Simulation summary

Compound, Symmetry, Functional, "E_onset (direct absorption, α = 1/μm) [eV]", Calculated absorption onset relative to the band gap [eV], "E_onset (direct absorption, α = 10/μm) [eV]", Optical absorption coefficient for vertical transitions at a wavelength of 589 nm [per μm], Ideal PCE at 0.5 μm absorber thickness (direct transitions only) [%]
Sr2H2S, "P-3m1, no. 164", r²SCAN shifted to the HSE06 gap, 4.10, 1.25, 4.24, 0.00, 0.0
Ag2ZnFeF7, Imma, r²SCAN+U shifted to the HSE06 gap, 2.94, 0.01, 2.97, 0.00, 4.2